DFT results

Compound; Space group; Theory; Result
K2Ge(IO3)6; R-3; DFT-r2SCAN; "stiffness matrix element C11 66.4 GPa; stiffness matrix element C12 25.8 GPa; stiffness matrix element C13 8.0 GPa; stiffness matrix element C33 55.7 GPa; stiffness matrix element C44 22.6 GPa; stiffness matrix element C14 3.6 GPa"
BaYb2Se4; No. 62; r²SCAN+rVV10; mean energy of the filled selenium 4p states measured from the Fermi level -1.69 eV